Cs₃(NH₃)₄F₃ (I4̄3d, no. 220)
functional: r2SCAN
⟨V_Bader⟩(Cs): 35.6 Å3
⟨V_Bader⟩(N): 19.9 Å3
⟨V_Bader⟩(H): 2.9 Å3
⟨V_Bader⟩(F): 16.2 Å3

Mg₂Pd₅Al (Pbam, no. 55)
functional: r2SCAN
⟨V_Bader⟩(Mg): 5.2 Å3
⟨V_Bader⟩(Pd): 20.4 Å3
⟨V_Bader⟩(Al): 6.7 Å3

Ni₂GaAl₃ (P4̄m2, no. 115)
functional: r2SCAN
⟨V_Bader⟩(Ni): 24.2 Å3
⟨V_Bader⟩(Ga): 16.5 Å3
⟨V_Bader⟩(Al): 8.1 Å3

Ba₃GdLuS₆ (R3̄c, no. 167)
functional: r2SCAN+rVV10
⟨V_Bader⟩(Ba): 26.7 Å3
⟨V_Bader⟩(Gd): 17.9 Å3
⟨V_Bader⟩(Lu): 13.1 Å3
⟨V_Bader⟩(S): 31.3 Å3

Sc₆PS₃ (P2₁/m, no. 11)
functional: r2SCAN
⟨V_Bader⟩(Sc): 14.7 Å3
⟨V_Bader⟩(P): 28.0 Å3
⟨V_Bader⟩(S): 25.5 Å3

Mg₂Zn₂In (P4/mbm, no. 127)
functional: r2SCAN
⟨V_Bader⟩(Mg): 7.5 Å3
⟨V_Bader⟩(Zn): 26.1 Å3
⟨V_Bader⟩(In): 30.5 Å3

ZrMn₆Ga₆ (Imm2, no. 44)
functional: r2SCAN
⟨V_Bader⟩(Zr): 15.6 Å3
⟨V_Bader⟩(Mn): 13.1 Å3
⟨V_Bader⟩(Ga): 17.1 Å3

LiSr₂Ge₃ (Pnnm, no. 58)
functional: r2SCAN
⟨V_Bader⟩(Li): 4.2 Å3
⟨V_Bader⟩(Sr): 20.7 Å3
⟨V_Bader⟩(Ge): 35.4 Å3

Ca₆CuIn₃ (P2₁/m, no. 11)
functional: r2SCAN
⟨V_Bader⟩(Ca): 17.2 Å3
⟨V_Bader⟩(Cu): 43.3 Å3
⟨V_Bader⟩(In): 47.6 Å3

Y₂VPd₉ (P4/mmm, no. 123)
functional: r2SCAN
⟨V_Bader⟩(Y): 13.1 Å3
⟨V_Bader⟩(V): 10.3 Å3
⟨V_Bader⟩(Pd): 17.6 Å3

LaAuAl₂ (Cmcm, no. 63)
functional: r2SCAN
⟨V_Bader⟩(La): 22.2 Å3
⟨V_Bader⟩(Au): 31.6 Å3
⟨V_Bader⟩(Al): 15.5 Å3

Zr₃NbSe₈ (R3̄m, no. 166)
functional: r2SCAN+rVV10
⟨V_Bader⟩(Zr): 13.2 Å3
⟨V_Bader⟩(Nb): 13.7 Å3
⟨V_Bader⟩(Se): 31.3 Å3

Rb₆Au₃ICl₂ (C2/m, no. 12)
functional: r2SCAN+rVV10
⟨V_Bader⟩(Rb): 29.4 Å3
⟨V_Bader⟩(Au): 52.1 Å3
⟨V_Bader⟩(I): 58.5 Å3
⟨V_Bader⟩(Cl): 41.8 Å3

Mg₃Au₄Zn₇ (C2/m, no. 12)
functional: r2SCAN
⟨V_Bader⟩(Mg): 6.1 Å3
⟨V_Bader⟩(Au): 26.6 Å3
⟨V_Bader⟩(Zn): 14.9 Å3

YFeC (P4₂/mmc, no. 131)
functional: r2SCAN
⟨V_Bader⟩(Y): 14.7 Å3
⟨V_Bader⟩(Fe): 17.9 Å3
⟨V_Bader⟩(C): 15.3 Å3

BaCdO₂ (Pnma, no. 62)
functional: r2SCAN
⟨V_Bader⟩(Ba): 23.1 Å3
⟨V_Bader⟩(Cd): 16.0 Å3
⟨V_Bader⟩(O): 14.3 Å3